Within PBEsol, ordered Rb2PdSe1.5S0.5 (space group Cm, #8) is found to have a volume of the unit cell of 557.5 Å³, a number of atoms in the cell of 20 and a volume per atom of 27.87 Å³.

Within OFR2, intermetallic Ru7Cu (space group Fm-3m, #225) is found to have a volume of the unit cell (32 atoms) of 425.2 Å³.

Within PBEsol, Hf5CN4 (space group R-3m, #166) is found to have a volume of the unit cell (hexagonal axes, Z = 3) of 347.8 Å³.

Within PBEsol, ordered Zr0.5Ti0.5O2 (space group I41/a, #88) is found to have a volume of the unit cell (24 atoms) of 255.1 Å³ and a volume per atom of 10.63 Å³.

iron pyrite (FeS2) was studied in PBEsol, where its volume of the unit cell equals 152.3 Å³ and its number of formula units Z equals 4.

AuTeCl (space group P-3, #147) was studied in r2SCAN+D4, where its volume of the unit cell (18 atoms) equals 531.2 Å³ and its volume per atom equals 29.51 Å³.

Within PBEsol, V2ScN2I (space group P-6m2, #187) is found to have a volume of the unit cell of 81.59 Å³ and a number of atoms in the cell of 6.

Within MS-B86bl, intermetallic ZrScInAl (space group I4/mmm, #139) is found to have a volume of the unit cell (16 atoms) of 332.8 Å³ and a volume per atom of 20.80 Å³.

intermetallic TiNiAl4 (space group Amm2, #38) was studied in PET-OMat-S (machine-learned potential), where its volume of the unit cell equals 176.4 Å³, its number of atoms in the cell equals 12 and its volume per atom equals 14.70 Å³.

Within r2SCAN, Bi3Al5O12 (space group Ia-3d) is found to have a volume of the unit cell of 1846 Å³ and a number of atoms in the cell of 160.

Within LAK, KZnP (space group P63/mmc) is found to have a volume of the unit cell of 147.5 Å³ and a number of atoms in the cell of 6.

Within PBEsol, NaSb (sodium antimonide) (space group P63/mmc, #194) is found to have a volume of the unit cell (4 atoms) of 143.0 Å³.

Within PET-OMat-S (machine-learned potential), SrGe2Se3 (space group P-3m1, #164) is found to have a volume of the unit cell of 154.2 Å³ and a number of atoms in the cell of 6.

C5H3Cl2HgI2Bi (space group C2/c) was studied in LDA, where its volume of the unit cell equals 2249 Å³ and its number of formula units Z equals 8.

Within PET-OMAD-S (machine-learned potential), Sc4AsTe3 (space group Cmmm) is found to have a volume of the unit cell of 371.7 Å³ and a number of formula units Z of 2.

Within PBEsol, Hg5SeTe4 (space group Imm2) is found to have a volume of the unit cell of 665.7 Å³, a number of formula units Z of 2 and a volume per atom of 33.29 Å³.

Bi2CoSnO6 (space group P21/c) was studied in HSE06+D3, where its volume of the unit cell equals 248.6 Å³ and its number of atoms in the cell equals 20.

MgTl2Se4 (magnesium thallium selenide) (space group P-42m, #111) was studied in r2SCAN, where its volume of the unit cell (Z = 1) equals 208.4 Å³.

PuRb2As2O6 (space group P-3m1, #164) was studied in r2SCAN+U, where its volume of the unit cell (Z = 1) equals 227.7 Å³.

Within BLYP, Sc2Hf2O7 (space group C2/m) is found to have a volume of the unit cell (Z = 2) of 336.3 Å³.

Within PBEsol, ordered Hf0.5Zr0.5B2 (space group P6/mmm, #191) is found to have a volume of the unit cell (6 atoms) of 59.42 Å³ and a volume per atom of 9.903 Å³.

Within MS-B86bl, YGaGe2 (yttrium gallium germanide) (space group P4/mmm, #123) is found to have a volume of the unit cell (4 atoms) of 77.97 Å³.

Hf4InC3 (space group P63/mmc) was studied in MACE-MPA-0 (machine-learned potential), where its volume of the unit cell equals 242.3 Å³ and its number of atoms in the cell equals 16.

Within r2SCAN, Ru4La2Ge3P (space group P4mm, #99) is found to have a volume of the unit cell of 183.8 Å³, a number of atoms in the cell of 10 and a volume per atom of 18.38 Å³.